Calculated properties

Within r2SCAN, BaRh$_5$Si$_3$ in Cmcm, #63 is found to have an interband ε2 (0.5 eV) of 74, an interband ε2 (0.75 eV) of 56, an interband ε2 (1 eV) of 40, an interband ε2 (1.25 eV) of 30, an interband ε2 (1.5 eV) of 22 and an interband ε2 (2 eV) of 20.

Within r2SCAN, Al$_3$CrTi$_4$ in P4/mmm, #123 is found to have a mean field temperature of 474 K and a Curie Weiss temperature of 474 K.

NbAs (niobium monoarsenide) in R3m, #160 was studied in LDA, where its density of states within about 0.2 eV of the Fermi level equals 0.533 states/eV per atom and its mean Fermi velocity equals 3.137 10⁵ m/s.

Within r2SCAN, LaMgSn$_2$ in I$\bar{4}$2m, #121 is found to have an interband ε2 (3 eV) of 17 and an interband ε2 (5 eV) of 6.7.